Calculated properties

* CNReZr2 in P4/nmm, tetragonal: PBEsol unit-cell volume (Z = 2) 127.3 Å³